DFT results

Compound & Symmetry & Case & Method & Result \\
\hline
KHoS2 (potassium holmium sulfide) & P63/mmc & temperature: 300, carriers: holes, doping: 19 & AMSET in r²SCAN with spin-orbit coupling & hole mobility at 300 K (AMSET) 14 cm² V⁻¹ s⁻¹; Seebeck coefficient calculated with AMSET at 300 K and a hole concentration of 10¹⁹ cm⁻³ 332 μV/K \\
Li2CoRhS4 (lithium cobalt rhodium sulfide) & P2/m & temperature: 300, bands: hse06, carriers: holes, doping: 19 & AMSET without the carriers' screening of phonons (r²SCAN's bands fitted to HSE06's, with spin-orbit coupling) & hole mobility at 300 K (AMSET) 97 cm² V⁻¹ s⁻¹; AMSET hole mobility along the second-best axis at 300 K 111 cm² V⁻¹ s⁻¹; Fröhlich scattering fraction for holes in the impurity-free crystal at 300 K 97 %; polar optical phonon scattering rate of holes in the pure crystal at 300 K 22.2 per ps; hole mobility at p = 10¹⁹ cm⁻³ and 300 K (AMSET) 47 cm² V⁻¹ s⁻¹; AMSET electrical conductivity at 300 K for a hole concentration of 10¹⁹ cm⁻³ 75 S/cm \\
CaIn3P3 & P3m1 & temperature: 300, carriers: holes, doping: 19 & AMSET in r²SCAN with spin-orbit coupling & hole mobility at 300 K (AMSET) 295 cm² V⁻¹ s⁻¹; Seebeck coefficient calculated with AMSET at 300 K and a hole concentration of 10¹⁹ cm⁻³ 187 μV/K \\
GeSb2I2 & R-3m & temperature: 300, bands: hse06, carriers: holes, doping: 19 & AMSET (r²SCAN's bands fitted to HSE06's, with spin-orbit coupling) & hole mobility at 300 K (AMSET) 39 cm² V⁻¹ s⁻¹; AMSET hole mobility along the second-best axis at 300 K 45 cm² V⁻¹ s⁻¹; Fröhlich scattering fraction for holes in the impurity-free crystal at 300 K 96 %; polar optical phonon scattering rate of holes in the pure crystal at 300 K 110.6 per ps; hole mobility at p = 10¹⁹ cm⁻³ and 300 K (AMSET) 82 cm² V⁻¹ s⁻¹; AMSET electrical conductivity at 300 K for a hole concentration of 10¹⁹ cm⁻³ 131 S/cm \\
KNaNb2N4 & I-4 & temperature: 300, bands: hse06, carriers: holes, doping: 19 & AMSET (r²SCAN's bands fitted to HSE06's, with spin-orbit coupling) & hole mobility at 300 K (AMSET) 14 cm² V⁻¹ s⁻¹; AMSET hole mobility along the second-best axis at 300 K 17 cm² V⁻¹ s⁻¹; Fröhlich scattering fraction for holes in the impurity-free crystal at 300 K 86 %; polar optical phonon scattering rate of holes in the pure crystal at 300 K 73.7 per ps; hole mobility at p = 10¹⁹ cm⁻³ and 300 K (AMSET) 13 cm² V⁻¹ s⁻¹; AMSET electrical conductivity at 300 K for a hole concentration of 10¹⁹ cm⁻³ 21 S/cm \\
AlPN2 & Cc & temperature: 300, bands: hse06, carriers: holes, doping: 19 & AMSET (r²SCAN's bands fitted to HSE06's, with spin-orbit coupling) & hole mobility at 300 K (AMSET) 146 cm² V⁻¹ s⁻¹; AMSET hole mobility along the second-best axis at 300 K 83 cm² V⁻¹ s⁻¹; Fröhlich scattering fraction for holes in the impurity-free crystal at 300 K 73 %; polar optical phonon scattering rate of holes in the pure crystal at 300 K 13.6 per ps; hole mobility at p = 10¹⁹ cm⁻³ and 300 K (AMSET) 50 cm² V⁻¹ s⁻¹; AMSET electrical conductivity at 300 K for a hole concentration of 10¹⁹ cm⁻³ 79 S/cm \\
InGeSbO6 & P42nm & temperature: 300, bands: hse06, carriers: holes, doping: 19 & AMSET (r²SCAN's bands fitted to HSE06's, with spin-orbit coupling) & hole mobility at 300 K (AMSET) 17 cm² V⁻¹ s⁻¹; AMSET hole mobility along the second-best axis at 300 K 19 cm² V⁻¹ s⁻¹; Fröhlich scattering fraction for holes in the impurity-free crystal at 300 K 99 %; polar optical phonon scattering rate of holes in the pure crystal at 300 K 61.2 per ps; hole mobility at p = 10¹⁹ cm⁻³ and 300 K (AMSET) 15 cm² V⁻¹ s⁻¹; AMSET electrical conductivity at 300 K for a hole concentration of 10¹⁹ cm⁻³ 23 S/cm \\
Li6BeO4 (lithium beryllium oxide) & Cmcm & temperature: 300, bands: hse06, carriers: holes, doping: 19 & AMSET (r²SCAN's bands fitted to HSE06's, with spin-orbit coupling) & hole mobility at 300 K (AMSET) 15 cm² V⁻¹ s⁻¹; AMSET hole mobility along the second-best axis at 300 K 11 cm² V⁻¹ s⁻¹; Fröhlich scattering fraction for holes in the impurity-free crystal at 300 K 84 %; polar optical phonon scattering rate of holes in the pure crystal at 300 K 38.4 per ps; hole mobility at p = 10¹⁹ cm⁻³ and 300 K (AMSET) 7 cm² V⁻¹ s⁻¹; AMSET electrical conductivity at 300 K for a hole concentration of 10¹⁹ cm⁻³ 11 S/cm \\